Simulation summary

| Compound | Symmetry | Functional | Total spin magnetic moment with spin-orbit coupling [μB per formula unit] |
|---|---|---|---|
| Rb2CaNp3O12 | C2/m | r²SCAN+U | 0.95 |
| Sc2AuN | Cmcm | r²SCAN | 0.28 |
| HfTiN | P3m1 | r²SCAN | 0.24 |
| CaCo6Sb4 | P-6m2 | r²SCAN | 6.54 |
| SrNp4O12 | C2/m | r²SCAN | 3.62 |
| Zr12In3Sb | Pmmm | r²SCAN | 2.23 |
| Ta6CrRu5 | Cmmm | r²SCAN | 0.82 |
| Yb2BiO2(AsO4) | Cmc21 | r²SCAN | 0.25 |